{"formula": "K2SrTc2O5F2", "sg": "I4/mmm", "case": "double counting: following, kelvin: 600", "xc": "r2SCAN+DMFT at 600 K with no U on the anions", "magnetic ions' share of the states at the poorer edge of the gap by DMFT, taken as 0 if there is no gap or a wide band sets it [%]": 0.00}
{"formula": "intermetallic TiPd2Cu", "sg": "P4/mmm", "case": "double counting: fixed, bands: pbesol, kelvin: 600", "xc": "PBEsol+DMFT at 600 K with a fixed double counting", "magnetic ions' share of the states at the poorer edge of the gap by DMFT, taken as 0 if there is no gap or a wide band sets it [%]": 0.00}
{"formula": "niobium iron antimonide (Nb15Fe16Sb16)", "sg": "I-43m", "case": "double counting: fixed, bands: pbesol, kelvin: 600", "xc": "PBEsol+DMFT at 600 K with a fixed double counting", "magnetic ions' share of the states at the poorer edge of the gap by DMFT, taken as 0 if there is no gap or a wide band sets it [%]": 0.00}
{"formula": "barium cobalt nitride (BaCoN)", "sg": "Cmcm", "case": "double counting: following, bands: r2scan, kelvin: 600", "xc": "r2SCAN+DMFT at 600 K", "magnetic ions' share of the states at the poorer edge of the gap by DMFT, taken as 0 if there is no gap or a wide band sets it [%]": 0.00}
{"formula": "intermetallic MgZr2Fe2", "sg": "P4/mbm", "case": "double counting: fixed, bands: r2scan, kelvin: 600", "xc": "r2SCAN+DMFT at 600 K with a fixed double counting", "magnetic ions' share of the states at the poorer edge of the gap by DMFT, taken as 0 if there is no gap or a wide band sets it [%]": 0.00}
{"formula": "intermetallic LiNbFeGa", "sg": "F-43m", "case": "j: 0.4, double counting: fixed, bands: r2scan, kelvin: 600", "xc": "r2SCAN+DMFT at 600 K with J = 0.4 eV and a fixed double counting", "magnetic ions' share of the states at the poorer edge of the gap by DMFT, taken as 0 if there is no gap or a wide band sets it [%]": 0.00}
{"formula": "nickel aluminum oxide (NiAlO2)", "sg": "C2/m", "case": "double counting: following, bands: pbesol, kelvin: 600", "xc": "PBEsol+DMFT at 600 K", "magnetic ions' share of the states at the poorer edge of the gap by DMFT, taken as 0 if there is no gap or a wide band sets it [%]": 81}
{"formula": "Ti4FeCoRh4Sn4", "sg": "P-42m", "case": "j: 0.65, double counting: fixed, bands: r2scan, kelvin: 600", "xc": "r2SCAN+DMFT at 600 K with J = 0.65 eV and a fixed double counting", "magnetic ions' share of the states at the poorer edge of the gap by DMFT, taken as 0 if there is no gap or a wide band sets it [%]": 0.00}
{"formula": "intermetallic Fe3Ir13", "sg": "Amm2", "xc": "PBEsol+DMFT at 600 K with a fixed double counting", "magnetic ions' share of the states at the poorer edge of the gap by DMFT, taken as 0 if there is no gap or a wide band sets it [%]": 0.00}
{"formula": "YCrN2", "sg": "Pnma", "xc": "PBEsol+DMFT at 600 K", "magnetic ions' share of the states at the poorer edge of the gap by DMFT, taken as 0 if there is no gap or a wide band sets it [%]": 0.00}
{"formula": "intermetallic CoNi", "sg": "P-3m1", "case": "double counting: fixed, bands: r2scan, kelvin: 600", "xc": "r2SCAN+DMFT at 600 K with a fixed double counting", "magnetic ions' share of the states at the poorer edge of the gap by DMFT, taken as 0 if there is no gap or a wide band sets it [%]": 0.00}
{"formula": "TiNb5C6", "sg": "C2/m", "xc": "PBEsol+DMFT at 600 K with a fixed double counting", "magnetic ions' share of the states at the poorer edge of the gap by DMFT, taken as 0 if there is no gap or a wide band sets it [%]": 0.00}
{"formula": "calcium palladium boride (Ca3Pd7B2)", "sg": "R-3m", "xc": "PBEsol+DMFT at 600 K with a fixed double counting", "magnetic ions' share of the states at the poorer edge of the gap by DMFT, taken as 0 if there is no gap or a wide band sets it [%]": 0.00}
{"formula": "rock-salt TiN", "sg": "Fm-3m", "xc": "PBEsol+DMFT at 600 K", "magnetic ions' share of the states at the poorer edge of the gap by DMFT, taken as 0 if there is no gap or a wide band sets it [%]": 0.00}
{"formula": "Fe4CoNiPd2Al8", "sg": "I4/mmm", "case": "double counting: fixed, bands: pbesol, kelvin: 600", "xc": "PBEsol+DMFT at 600 K with a fixed double counting", "magnetic ions' share of the states at the poorer edge of the gap by DMFT, taken as 0 if there is no gap or a wide band sets it [%]": 0.00}
{"formula": "Co19NiAl15", "sg": "I4", "case": "double counting: fixed, bands: pbesol, kelvin: 600", "xc": "PBEsol+DMFT at 600 K with a fixed double counting", "magnetic ions' share of the states at the poorer edge of the gap by DMFT, taken as 0 if there is no gap or a wide band sets it [%]": 0.00}
{"formula": "Na2Ti4O9", "sg": "C2/m", "xc": "PBEsol+DMFT at 600 K", "magnetic ions' share of the states at the poorer edge of the gap by DMFT, taken as 0 if there is no gap or a wide band sets it [%]": 0.00}
{"formula": "intermetallic SrPd2Bi", "sg": "Pmmn", "xc": "PBEsol+DMFT at 600 K with a fixed double counting", "magnetic ions' share of the states at the poorer edge of the gap by DMFT, taken as 0 if there is no gap or a wide band sets it [%]": 0.00}
{"formula": "intermetallic FeCoIr2", "sg": "P4mm", "case": "double counting: fixed, kelvin: 600", "xc": "r2SCAN+DMFT at 600 K with a fixed double counting", "magnetic ions' share of the states at the poorer edge of the gap by DMFT, taken as 0 if there is no gap or a wide band sets it [%]": 0.00}
{"formula": "cobalt silicide (Co2Si)", "sg": "I4/mcm", "case": "double counting: fixed, bands: pbesol, kelvin: 600", "xc": "PBEsol+DMFT at 600 K with a fixed double counting", "magnetic ions' share of the states at the poorer edge of the gap by DMFT, taken as 0 if there is no gap or a wide band sets it [%]": 0.00}
{"formula": "Li4Ni3Pd3Nb2O16", "sg": "P1", "case": "double counting: following, bands: r2scan, kelvin: 600", "xc": "r2SCAN+DMFT at 600 K", "magnetic ions' share of the states at the poorer edge of the gap by DMFT, taken as 0 if there is no gap or a wide band sets it [%]": 0.00}
{"formula": "hafnium vanadium carbide (Hf3V2C2)", "sg": "I4/mmm", "case": "double counting: fixed, bands: pbesol, kelvin: 300", "xc": "PBEsol+DMFT at 300 K with a fixed double counting", "magnetic ions' share of the states at the poorer edge of the gap by DMFT, taken as 0 if there is no gap or a wide band sets it [%]": 0.00}
{"formula": "La4Co4Tl", "sg": "Cmc21", "case": "u: 6.6, double counting: fixed, bands: r2scan, kelvin: 600", "xc": "r2SCAN+DMFT at 600 K with U = 6.6 eV and a fixed double counting", "magnetic ions' share of the states at the poorer edge of the gap by DMFT, taken as 0 if there is no gap or a wide band sets it [%]": 0.00}
{"formula": "manganese iron boride (MnFe2B4)", "sg": "Immm", "xc": "PBEsol+DMFT at 600 K with a fixed double counting", "magnetic ions' share of the states at the poorer edge of the gap by DMFT, taken as 0 if there is no gap or a wide band sets it [%]": 0.00, "mean lasting moment of the Mn atoms by DMFT [μB]": 1.29}
{"formula": "intermetallic Mn2Ga5", "sg": "P4/mbm", "xc": "r2SCAN+DMFT at 600 K with a fixed double counting", "magnetic ions' share of the states at the poorer edge of the gap by DMFT, taken as 0 if there is no gap or a wide band sets it [%]": 0.00, "mean lasting moment of the Mn atoms by DMFT [μB]": 2.19}
{"formula": "intermetallic Fe5Pt4", "sg": "I4/mmm", "xc": "r2SCAN+DMFT at 600 K with a fixed double counting", "magnetic ions' share of the states at the poorer edge of the gap by DMFT, taken as 0 if there is no gap or a wide band sets it [%]": 0.00, "mean lasting moment of the Fe atoms by DMFT [μB]": 2.24}
{"formula": "intermetallic Fe3Ga2", "sg": "R-3m", "case": "double counting: fixed, bands: pbesol, kelvin: 600", "xc": "PBEsol+DMFT at 600 K with a fixed double counting", "magnetic ions' share of the states at the poorer edge of the gap by DMFT, taken as 0 if there is no gap or a wide band sets it [%]": 0.00}
{"formula": "YFe2C2", "sg": "Fddd", "case": "double counting: fixed, bands: r2scan, kelvin: 600", "xc": "r2SCAN+DMFT at 600 K with a fixed double counting", "magnetic ions' share of the states at the poorer edge of the gap by DMFT, taken as 0 if there is no gap or a wide band sets it [%]": 0.00}
{"formula": "Mn4Co3", "sg": "I4/mmm", "case": "double counting: fixed, bands: pbesol, kelvin: 600", "xc": "PBEsol+DMFT at 600 K with a fixed double counting", "magnetic ions' share of the states at the poorer edge of the gap by DMFT, taken as 0 if there is no gap or a wide band sets it [%]": 0.00}
{"formula": "TiTa7Fe4Ir6Sn8", "sg": "P-4m2", "case": "double counting: fixed, bands: r2scan, kelvin: 600", "xc": "r2SCAN+DMFT at 600 K with a fixed double counting", "magnetic ions' share of the states at the poorer edge of the gap by DMFT, taken as 0 if there is no gap or a wide band sets it [%]": 0.00}
{"formula": "intermetallic CoNiPd2", "sg": "I4/mmm", "xc": "PBEsol+DMFT at 600 K with a fixed double counting", "magnetic ions' share of the states at the poorer edge of the gap by DMFT, taken as 0 if there is no gap or a wide band sets it [%]": 0.00, "mean lasting moment of the Co atoms by DMFT [μB]": 1.84}
{"formula": "samarium platinum germanide (Sm2PtGe2)", "sg": "C2/m", "xc": "PBEsol+DMFT at 600 K with a fixed double counting", "remark": "4f levels left out", "magnetic ions' share of the states at the poorer edge of the gap by DMFT, taken as 0 if there is no gap or a wide band sets it [%]": 0.00}